Simulation summary

crystal, theory, r2SCAN+U full-QHA orientation-averaged linear expansion coefficient αL(300 K) [ppm/°C], fraction of the positive contribution to thermal expansion canceled by modes with negative Grüneisen parameters at 300 K (r2SCAN+U) [%]
inverse trirutile Cr₂MoO₆, r2SCAN+U, 4.4, 0.00